Calculated properties

| compound | system | method | remark | hole mass (harmonic mean over directions) [m_e] |
|---|---|---|---|---|
| 1T-PtS2 | +2.25% shear deformation between [11-20] and [0001] | r2SCAN+D3(BJ) | doubtful | 0.492 |